Calculated properties

triclinic Rb₂HgB₉Se₉ (P1̄, triclinic) by r²SCAN => number of 4p electrons per rubidium atom in filled states 6.0, rubidium 4p band centre (filled states only, valence band top at zero) -10.67 eV, number of 5d electrons per mercury atom in filled states 9.9, mercury 5d band centre (filled states only, valence band top at zero) -6.24 eV, number of 2p electrons per boron atom in filled states 2.3, number of 4p electrons per selenium atom in filled states 4.4
rhombohedral Sc₂Pd₃In₂ (R3̄m, rhombohedral) by r²SCAN => intensity reflection coefficient at 450 nm 47 %, intensity reflection coefficient at 550 nm 52 %, intensity reflection coefficient at 633 nm 54 %, intensity reflection coefficient at 650 nm 56 %